We ran revPBE on zinc-blende tantalum monocarbide and found that its conventional cell volume (8 atoms) is 113.8 Å³.

When MnCo3 (space group #187) is calculated with PET-OMat-S (machine-learned potential), the conventional cell volume is 42.63 Å³, the number of atoms in the cell is 4 and the volume per atom is 10.66 Å³.

When CaCu2O2 (space group #141) is calculated with HSE06 hybrid DFT, the conventional cell volume (20 atoms) is 266.2 Å³ and the volume per atom is 13.31 Å³.

When Ba2Cu2Te2Se (space group #12) is calculated with HSE06 hybrid DFT, the conventional cell volume is 466.8 Å³, the number of atoms in the cell is 14 and the volume per atom is 33.34 Å³.

When Cd5S3Se2 (space group #160) is calculated with DFT (PBEsol), the conventional cell volume (hexagonal axes, 30 atoms) is 784.3 Å³ and the volume per atom is 26.14 Å³.

When LaO2 (space group #225) is calculated with r2SCAN meta-GGA, the conventional cell volume is 188.6 Å³, the number of formula units Z is 4 and the volume per atom is 15.72 Å³.

When Ta4V4Fe3Co (space group P4/nbm) is calculated with HSE12 (remark: doubtful: the cell isn't fully relaxed), the conventional cell volume (Z = 2) is 335.5 Å³ and the volume per atom is 13.98 Å³.

We ran HSE06 hybrid DFT on HfNbCr4 (space group #216) and found that its conventional cell volume is 335.1 Å³ and its number of formula units Z is 4.